DFT results

compound; symmetry; method; result
CsTa4S8; R-3m; r2SCAN+rVV10; "energy above hull 92 meV/atom; cohesive energy 5.78 eV/atom; states at Fermi level 0.58 per eV per atom; unenhanced Sommerfeld coefficient 17.8 mJ/(mol K²); density 5.35 g/cm³; formation energy with spin-orbit coupling -1.251 eV/atom"
tetragonal Y₃Pt₁₂Zn; P4/mmm, no. 123; DFT (r2SCAN); "energy above hull 6 meV/atom; cohesive energy 6.00 eV/atom; states at Fermi level 0.76 per eV per atom; unenhanced Sommerfeld coefficient 28.5 mJ/(mol K²); density 16.72 g/cm³; formation energy with spin-orbit coupling -0.839 eV/atom"
CaAu3Ga2; P63/mmc; DFT (r2SCAN); "energy above hull 52 meV/atom; cohesive energy 3.50 eV/atom; states at Fermi level 0.28 per eV per atom; unenhanced Sommerfeld coefficient 4.02 mJ/(mol K²); density 11 g/cm³; formation energy with spin-orbit coupling -0.504 eV/atom"
eta-phase (Nb₃Ni₂Si); -; DFT (r2SCAN); "energy above hull 56 meV/atom; cohesive energy 5.97 eV/atom; states at Fermi level 0.71 per eV per atom; unenhanced Sommerfeld coefficient 10.08 mJ/(mol K²); density 8.12 g/cm³"
tetragonal Sc₃RuPt₂; P4/mmm, no. 123; DFT (r2SCAN); "energy above hull 7 meV/atom; cohesive energy 6.08 eV/atom; states at Fermi level 0.33 per eV per atom; unenhanced Sommerfeld coefficient 4.68 mJ/(mol K²); density 10.12 g/cm³; formation energy with spin-orbit coupling -1.110 eV/atom"
monoclinic MnAs₂; C2/m, no. 12; DFT (r2SCAN); "energy above hull 209 meV/atom; cohesive energy 3.08 eV/atom; states at Fermi level 0.34 per eV per atom; unenhanced Sommerfeld coefficient 2.40 mJ/(mol K²); density 6.68 g/cm³"
monoclinic YHfPt₂; P2₁/m, no. 11; DFT (r2SCAN); "energy above hull 71 meV/atom; cohesive energy 6.68 eV/atom; states at Fermi level 0.42 per eV per atom; unenhanced Sommerfeld coefficient 4.00 mJ/(mol K²); density 13.41 g/cm³; formation energy with spin-orbit coupling -1.200 eV/atom"
hexagonal CaNi₂H₆; P6/mmm, no. 191; DFT (r2SCAN); "energy above hull 0.0 meV/atom; cohesive energy 3.15 eV/atom; states at Fermi level 0.20 per eV per atom; unenhanced Sommerfeld coefficient 4.14 mJ/(mol K²); density 3.81 g/cm³"
rhombohedral Nd₂Co₁₅Ga₂; R3̄m, no. 166; DFT (r2SCAN); "energy above hull 105 meV/atom; states at Fermi level 0.65 per eV per atom; unenhanced Sommerfeld coefficient 29.3 mJ/(mol K²); density 8.68 g/cm³; net moment without 4f moments 23.85 μB per formula unit"
Ba2PdZnAl6; R-3m; DFT (r2SCAN); "energy above hull 52 meV/atom; cohesive energy 3.50 eV/atom; states at Fermi level 0.29 per eV per atom; unenhanced Sommerfeld coefficient 6.8 mJ/(mol K²); density 4.30 g/cm³"
monoclinic Co₅Al; C2/m, no. 12; DFT (r2SCAN); "energy above hull 47 meV/atom; cohesive energy 4.67 eV/atom; states at Fermi level 0.86 per eV per atom; unenhanced Sommerfeld coefficient 12.12 mJ/(mol K²); density 7.87 g/cm³"
monoclinic Ni₃BrCl₇; Cm, no. 8; r2SCAN+U+rVV10; "energy above hull 184 meV/atom; states at Fermi level 0.47 per eV per atom; unenhanced Sommerfeld coefficient 12.2 mJ/(mol K²); density 3.61 g/cm³"